orthorhombic Ba2SiO4 (Pnma) was studied in DFT-HSE06, where its total spin moment per formula unit equals 0.00 μB.
AlB2-type CrB2 (P6/mmm) was studied in DFT-r2SCAN (remark: other calculations of this phase find no net moment), where its total spin moment per formula unit equals 2.01 μB.